First-principles data

We ran HSE on Yb2LiCl5 (space group C2/c) and found that its theoretical minimum direct band gap is 3.79 eV, its theoretical E_gap with SO coupling is 3.15 eV and its theoretical direct band gap with SOC is 3.15 eV. When WPaRbO6 (space group Imma) is calculated with r²SCAN, the hole effective mass along [010] is 4.3 m_0, the hole effective mass along [001] is 4.3 m_0 and the effective hole mass parallel to a is 6.4 m_0. When Na2AuSb (space group Cmcm) (temperature: 600, carriers: electrons, doping: 19) is calculated with phonons at Γ and the response to a field (r2SCAN+rVV10), the static dielectric constant used in AMSET is 20.8 and the effective polar phonon energy is 17 meV. When electrons in BiRhTeO6 (space group P-31c) is calculated with HSE06 with spin–orbit coupling, the (S²σ/τ)_max at T = 300 K is 15 ×10¹⁰ W/(m K² s), the (S²σ/τ)_max at T = 600 K is 32 ×10¹⁰ W/(m K² s) and the (S²σ/τ)_max at T = 900 K is 40 ×10¹⁰ W/(m K² s). When Pt4Rh3Co2 (space group C2/m) is calculated with r²SCAN, the shear modulus μ is 105 GPa, the Young's modulus is 274 GPa, the Poisson's ratio (μ) is 0.31, the calculated density is 15.8 g/cm³, the bulk modulus (K) is 235 GPa and the universal anisotropy is 0.74. When MgSrSe2 (space group R-3m) (300 K) is calculated with r2SCAN+rVV10, the lattice component of thermal conductivity (κ_l) is 3.8 W/(m·K), the κ_L (isotopically pure) is 3.9 W/(m·K), the phonon thermal conductivity for a grain size of 100 nm is 3.0 W/(m·K), the lattice thermal diffusivity α_L is 2.4 mm²/s, the constant-volume volumetric heat capacity ρc_v is 1.58 MJ/(m³ K) and the heat-capacity-weighted anharmonic phonon linewidth as a percentage of frequency is 2.7. When GeSi8C (space group R3m) is calculated with DFT-LDA, the density of states within about 0.2 eV of the Fermi energy is 0.082 states/eV per atom. When PuCs2Se3 (space group C2/c) is calculated with r2SCAN+rVV10, the formation energy relative to the convex hull is 97 meV/atom, the cohesion energy is 3.75 eV/atom, the calculated density is 5.17 g/cm³ and the ΔH_f (incl. SOC) is -1.538 eV/atom. We ran r²SCAN on the 193Ir Mössbauer spectrum of Ir2PuCa2 (space group Immm) and found that its Ir IS vs. Ir metal is 1.97 mm/s. We ran r2SCAN+rVV10 on Cu3AsTe4 (space group Pmn21) and found that its Cu 3d orbital occupancy per atom is 9.8, its Cu 3d-band center vs. E_F (occupied states) is -2.79 eV, its As 4s orbital occupancy per atom is 1.8, its As 4s-band center vs. E_F (occupied states) is -12.01 eV, its As 4p orbital occupancy per atom is 3.1 and its As 4p-band center vs. E_F (occupied states) is -4.67 eV. We ran r²SCAN on GaCd2NaSe2S2 (space group Fmm2) and found that its calculated density is 4.326 g/cm³, its nearest-neighbor distance averaged over all atoms is 2.440 angstrom, its length of lattice vector a is 8.704 angstrom, its b lattice parameter is 8.863 angstrom, its unit-cell parameter c is 10.74 angstrom and its mean S–neighbor distance (4 nearest neighbors) is 2.538 angstrom. We ran r²SCAN on Zn2Pt2Ti (space group Cmmm) and found that its reflectance at 450 nm is 44 %, its reflectance at 550 nm is 46 %, its reflectance at 633 nm is 54 % and its reflectance at 650 nm is 55 %. When CrRb2F5 (space group P4/mmm) is calculated with PBEsol+DMFT, the max. long-lived d moment (PM state) is 2.924 Bohr magnetons and the largest instantaneous d-electron local moment is 3.008 Bohr magnetons. When a native yttrium interstitial in Y2TeSe2 (space group Immm) (Δμ at the growth limit of lowest defect ΔH_f) is calculated with r2SCAN+rVV10 with HSE06 band edges (remark: further charges may be stable), the E_f(q = +3, E_F = E_VBM) is -4.16 eV, the E_f(q = +2, E_F = E_VBM) is -2.65 eV and the E_f(q = +1, E_F = E_VBM) is -0.73 eV. When AlNi2Y4Ge4 (space group C2/m) is calculated with r²SCAN, the EFG V_zz (Ni) is -2.31 ×10²¹ V/m², the asymmetry parameter of the electric field gradient at Ni is 0.42, the magnitude of the Ni quadrupole coupling constant is 9.03 MHz, the position of the highest-frequency peak in the nickel NQR spectrum is 4.65 MHz, the EFG V_zz (Al) is -1.57 ×10²¹ V/m² and the asymmetry parameter of the electric field gradient at Al is 0.62. When VFeLaSrO6 (space group P1) is calculated with HSE, the max. abs. magnetic moment per Fe atom (within atomic spheres) is 3.99 Bohr magnetons and the max. abs. magnetic moment per V atom (within atomic spheres) is 0.76 Bohr magnetons. We ran r2SCAN+U+rVV10 on Ni2NdSbO6 (space group P-1) and found that its heat of formation is -2.01 eV/atom. When Tc2La2O7 (space group Fd-3m) is calculated with HSE, the theoretical E_g is 2.77 eV. We ran HSE06 with spin–orbit coupling on the gallium arsenide–AlAs1−xSbx (x = 0.375) heterointerface, strained to GaP0.625Sb0.375 (001) and found that its conduction band offset of AlAs0.625Sb0.375 with respect to GaAs is 0.139 eV, its valence band offset of GaAs with respect to AlAs0.625Sb0.375 is -0.063 eV, its theoretical band gap E_g of GaAs is 1.215 eV and its theoretical band gap E_g of AlAs0.625Sb0.375 is 1.290 eV. We ran r2SCAN+rVV10 on tetragonal barium titanate (100) on an indium monoselenide (0001) (P63/mmc) substrate and found that its W_sep is 0.338 J m-2, its shortest nearest-neighbor distance across the interface is 2.98 angstrom and its dipole potential step across the interface is 0.114 eV. We ran r2SCAN with HSE06 band edges on S on N's site in α-NaFeO2-type SrHfN2 (space group R-3m) (in the growth that favours it most) and found that its E_f(q = +1, E_F = E_VBM) is 1.24 eV and its E_f(q = 0, E_F = E_VBM) is 2.43 eV. We ran PBEsol+DMFT on Ga3RuMn2 (space group P4/mmm) and found that its max. long-lived d moment (PM state) is 3.038 Bohr magnetons and its largest instantaneous d-electron local moment is 3.305 Bohr magnetons. We ran r²SCAN on Sn2Au3Si (space group C2/c) and found that its reflection dip wavelength λ_dip is 400 nm and its reflectance at the dip minimum is 53 %. When Fr2ZnF4 (space group I4/mmm) is calculated with r²SCAN, the EFG V_zz (Fr) is 7.30 ×10²¹ V/m², the asymmetry parameter of the electric field gradient at Fr is 0.00, the EFG V_zz (Zn) is -6.73 ×10²¹ V/m², the asymmetry parameter of the electric field gradient at Zn is 0.00, the magnitude of the Zn quadrupole coupling constant is 19.8 MHz and the position of the highest-frequency peak in the zinc NQR spectrum is 5.95 MHz. We ran r2SCAN+rVV10 on SnBi4Se7 (space group P-3m1) and found that its Se 4p orbital occupancy per atom is 4.5 and its occupied Se 4p band centre relative to the VBM is -2.57 eV. We ran r²SCAN on the CrLaSe3(001) surface (space group Pnma) (Se termination above La, from the bulk band edges) and found that its E_vac − E_CBM is 4.16 eV. When carbon incorporated on the oxygen sublattice in ErNaO2 (space group C2/c) (at (0.21, 0.44, 0.21), Wyckoff 8f) is calculated with r2SCAN with HSE06 band edges (remark: 4f levels left out), the (3+/4+) CTL above the VBM is 2.01 eV, the (3+/4+) CTL below the CBM is 3.86 eV, the (2-/-) CTL above the VBM is 4.34 eV and the (2-/-) CTL below the CBM is 1.53 eV. We ran r²SCAN on Pa9AcO20 (space group P-1) and found that its spin contribution to the total magnetic moment with SOC is 3.19 μB per formula unit. When CuBaSb2 (space group P4/nmm) is calculated with r2SCAN+rVV10, the DOS at E_F is 0.51 per eV per atom. When the ScNaGe2O6 pyroxene(001) surface (film thickness 8.0 Å) is calculated with HSE, the valence band maximum below the vacuum level is 6.82 eV. We ran r2SCAN shifted to the HSE06 gap on PaNaOS2 (space group Cmcm) and found that its theoretical onset energy in excess of the band gap E_g is 0.00 eV, its direct optical absorption onset E_onset at 10 μm⁻¹ is 2.35 eV and its ideal PCE at 0.5 μm absorber thickness (direct transitions only) is 23.9 %. When arsenic incorporated on the silicon sublattice in X2 phase YSO is calculated with r2SCAN with HSE06 band edges, the 300 K emission peak width (FWHM) for capture of a VBM hole by the -1 charge state is 0.77 eV.